First-principles data

compound & space group & functional & result \\
\hline
ordered Mg$_{0.5}$Cd$_{0.25}$Zn$_{0.25}$Se & I-42m & Boltzmann equation in r2SCAN+rVV10 & Wigner coherence term as a fraction of the total lattice thermal conductivity at room temperature (r2SCAN, Boltzmann transport) 1.30 %; κ$_{L}$ anisotropy (max/min) at room temperature from the r²SCAN phonon BTE 1.21; lattice contribution to the thermal conductivity along the least conducting axis at room temperature, calculated by solving the BTE with the r²SCAN functional 6.27 W/m-K; mean relative spectral width of the phonon modes at room temperature from Boltzmann transport theory at the r²SCAN level 0.92 %; isotropically averaged lattice contribution to the thermal conductivity at room temperature (vdW-corrected r2SCAN) 7.16 W/m-K \\
ordered Mg$_{0.5}$Cd$_{0.5}$Te & P-4m2 & Boltzmann equation in r2SCAN+rVV10 & Wigner coherence term as a fraction of the total lattice thermal conductivity at room temperature (r2SCAN, Boltzmann transport) 0.90 %; κ$_{L}$ anisotropy (max/min) at room temperature from the r²SCAN phonon BTE 1.14; vdW-corrected r2SCAN phonon thermal conductivity κ$_{ph}$ in the direction of poorest heat conduction at room temperature 4.85 W/m-K; mean relative spectral width of the phonon modes at room temperature from Boltzmann transport theory at the r²SCAN level 1.33 %; BTE-calculated mean phonon thermal conductivity κ$_{ph}$ at room temperature using the r²SCAN functional 5.29 W/m-K \\
SmN & Fm-3m & Boltzmann equation in r2SCAN & Wigner coherence term as a fraction of the total lattice thermal conductivity at room temperature (r2SCAN, Boltzmann transport) 1.60 %; κ$_{L}$ anisotropy (max/min) at room temperature from the r²SCAN phonon BTE 1.00; lattice contribution to the thermal conductivity along the least conducting axis at room temperature, calculated by solving the BTE with the r²SCAN functional 11.13 W/m-K; mean relative spectral width of the phonon modes at room temperature from Boltzmann transport theory at the r²SCAN level 2.77 %; orientationally averaged κ$_{lat}$ at room temperature from r2SCAN 11.1 W/m-K \\
orthorhombic indium(II) sulfide & - & Boltzmann equation in r2SCAN+rVV10 & Wigner coherence term as a fraction of the total lattice thermal conductivity at room temperature (r2SCAN, Boltzmann transport) 1.69 %; κ$_{L}$ anisotropy (max/min) at room temperature from the r²SCAN phonon BTE 2.36; lattice contribution to the thermal conductivity along the least conducting axis at room temperature, calculated by solving the BTE with the r²SCAN functional 3.57 W/m-K; mean relative spectral width of the phonon modes at room temperature from Boltzmann transport theory at the r²SCAN level 1.90 %; BTE-calculated mean phonon thermal conductivity κ$_{ph}$ at room temperature using the r²SCAN functional 5.94 W/m-K; average lattice thermal conductivity at room temperature for a grain size of 20 nm (r2SCAN+rVV10) 1.8 W/m-K \\
Mg$_{8}$ZnN$_{6}$ & P6$_{3}$/mcm & Boltzmann equation in r2SCAN & Wigner coherence term as a fraction of the total lattice thermal conductivity at room temperature (r2SCAN, Boltzmann transport) 11.02 %; κ$_{L}$ anisotropy (max/min) at room temperature from the r²SCAN phonon BTE 1.44; lattice contribution to the thermal conductivity along the least conducting axis at room temperature, calculated by solving the BTE with the r²SCAN functional 5.82 W/m-K; mean relative spectral width of the phonon modes at room temperature from Boltzmann transport theory at the r²SCAN level 2.73 %; BTE-calculated mean phonon thermal conductivity κ$_{ph}$ at room temperature using the r²SCAN functional 6.67 W/m-K; average lattice thermal conductivity at room temperature for a grain size of 50 nm (r2SCAN) 3.9 W/m-K \\
La$_{3}$AgSnSe$_{7}$ & P6$_{3}$ & Boltzmann equation in r2SCAN+rVV10 & Wigner coherence term as a fraction of the total lattice thermal conductivity at room temperature (r2SCAN, Boltzmann transport) 13.88 %; κ$_{L}$ anisotropy (max/min) at room temperature from the r²SCAN phonon BTE 1.44; lattice contribution to the thermal conductivity along the least conducting axis at room temperature, calculated by solving the BTE with the r²SCAN functional 1.00 W/m-K; mean relative spectral width of the phonon modes at room temperature from Boltzmann transport theory at the r²SCAN level 1.78 %; BTE-calculated mean phonon thermal conductivity κ$_{ph}$ at room temperature using the r²SCAN functional 1.15 W/m-K \\
K2TeSe3 & P21/c & Boltzmann equation in r2SCAN+rVV10 & Wigner coherence term as a fraction of the total lattice thermal conductivity at room temperature (r2SCAN, Boltzmann transport) 25.00 %; κ$_{L}$ anisotropy (max/min) at room temperature from the r²SCAN phonon BTE 2.29; lattice contribution to the thermal conductivity along the least conducting axis at room temperature, calculated by solving the BTE with the r²SCAN functional 0.36 W/m-K; mean relative spectral width of the phonon modes at room temperature from Boltzmann transport theory at the r²SCAN level 4.50 %; isotropically averaged lattice contribution to the thermal conductivity at room temperature (vdW-corrected r2SCAN) 0.60 W/m-K \\